Simulation summary

Compound, System, Method, Density of states within about 0.2 eV of the Fermi energy [states/eV per atom], Mean magnitude of the group velocity on the Fermi surface [10⁵ m/s], Energy relative to the unstrained structure [meV per atom], Average in-plane stress (tensile positive) [GPa]
fcc Ag, ε_biax = +1.5% in the (110) plane, HSE06, 0.239, 16.04, 1.718, 1.582